With r²SCAN, we obtain for tetragonal BaMn₂Co₄Ge₂ (barium manganese cobalt germanide) [No. 123] an E_surf for the lowest-energy termination of the most easily formed face of 0.26 J/m² and a Φ (lowest-energy face, lowest-energy termination) of 1.29 eV.
Calculations on trigonal Sc₈ThN₉ (scandium thorium nitride) [No. 164] with r²SCAN yield an E_surf for the lowest-energy termination of the most easily formed face of 1.15 J/m².